Al3Ni2Ru (P-3m1) by SevenNet-l3i5 (machine-learned potential) -> unit-cell volume 75.18 Å³, number of formula units Z 1
NbTaBa3O8 (R3m) by DFT (PBEsol) -> unit-cell volume (hexagonal axes) 664.0 Å³, number of atoms in the cell 39
sulvanite VCu3S4 (P-43m) by LAK -> unit-cell volume 165.0 Å³, number of formula units Z 1
Al4In2N3Sb3 (P3m1) by r2SCAN+rVV10 -> unit-cell volume (Z = 1) 223.0 Å³, volume per atom 18.59 Å³